First-principles data

BaZnP2O7 (P-1), N on O's site, site 2i at 0.27 0.63 0.09; r²SCAN with HSE06 band edges; zero phonon line (electron capture at charge 0) 4.14 eV; relaxation energy (electron capture at charge 0) 1.48 eV; mean phonon energy (electron capture at charge 0) 90 meV; lower bound on the Huang Rhys factor (electron capture at charge 0) 16.5; classical barrier to nonradiative capture (electron capture at charge 0) 1.20 eV; emission peak if radiative (electron capture at charge 0) 2.66 eV
LaPtAs (I41md, No. 109); PBEsol (remark: without LO-TO splitting); highest zone-center phonon 239 cm⁻¹
CdSnF6 (R-3, No. 148); r2SCAN; mean Bader basin volume (Cd) 14.3 Å³; mean Bader basin volume (Sn) 9.2 Å³; mean Bader basin volume (F) 15.9 Å³
Ca3AlN3 (P21/c, No. 14), praseodymium replacing calcium, Wyckoff 4e, x = 0.08, y = 0.14, z = 0.15; r²SCAN with HSE06 band edges (remark: further charges may be stable); unpaired electrons outside 4f shells (charge +1) 0.00; unpaired electrons outside 4f shells (charge 0) 1
Ir3Zn (I4/mmm, No. 139); r2SCAN; states at the Fermi level 0.50 per eV per atom
Ba4In2O (P21/m, No. 11); r2SCAN; formation energy -1.1 eV per atom
Y6Al2C (Fm-3m), (111) surface, 5.5 Å film; HISS; density of states within about 0.2 eV of the Fermi level 1.076 states/eV per atom
AgCd2GaS4 (I-42m, No. 121), vacant gallium site, at the chemical potential limit most favorable to the defect; r²SCAN with HSE06 band edges (remark: further charges may be stable); formation energy with Fermi level in mid gap 2.55 eV